Mg2ZrO4 (space group C2/m) by SCAN => m_e* 0.81 m0